Simulation summary

compound; space group; functional; r2SCAN electronic specific heat coefficient γ, including any spin-orbit correction [mJ/(mol K²)]; experiment
YRh4B4; P42/n; r2SCAN with the coupling to phonons; 6.35; YRh4B4 (CeCo4B4 type, P42/nmc): Sommerfeld coefficient = 27.99 mJ/(mol K²) (heat capacity)
AlTi4N3 MAX phase; -; r2SCAN with the coupling to phonons; 2.76; Sommerfeld coefficient = 8.08 mJ/(mol K²)